rVV10 gives h-boron nitride (+0.75% uniaxial strain along [1-100]) an E_strain of 1.302 meV/atom and a uniaxial stress (tension positive) of 6.078 GPa.
DFT (r2SCAN) gives GaIn5As3Sb3 (space group Pmm2) (+3.6% uniaxial strain along [100], other dimensions held) an E_strain of 10.70 meV/atom and a uniaxial stress (tension positive) of 2.955 GPa.
PET-OMat-S (machine-learned potential) gives BeZn3S2Se2 (space group No. 35) (+1% biaxial strain in the (001) plane, other dimensions held) an E_strain of 1.826 meV/atom and an average in-plane stress (tensile positive) of 1.418 GPa.
PET-MAD-S 1.6 (machine-learned potential) gives TiRh4Zn2Ge (space group No. 123) (-2% biaxial strain in the (001) plane) an E_strain of 6.292 meV/atom and an average in-plane stress (tensile positive) of -3.289 GPa.
BEEF-vdW gives beta-arsenic telluride (space group No. 166) (+1.6% biaxial strain in the (0001) plane, other dimensions held) an E_strain of 4.318 meV/atom and an average in-plane stress (tensile positive) of 1.415 GPa.
DFT (r2SCAN) gives Al2SnSe (space group No. 122) (+2% biaxial strain in the (110) plane) an E_strain of 7.268 meV/atom and an average in-plane stress (tensile positive) of 2.110 GPa.
DFT (r2SCAN) gives copper(I) tetracyanoborate (CuBC4N4) (space group No. 215) (-1.2% biaxial strain in the (111) plane) an E_strain of 0.688 meV/atom and an average in-plane stress (tensile positive) of -0.564 GPa.
DFT-PBEsol predicts that ordered Hg0.4Cd0.6Te (space group No. 160) (-1% biaxial strain in the (11-20) plane) has an E_strain of 1.519 meV/atom and an average in-plane stress (tensile positive) of -0.654 GPa.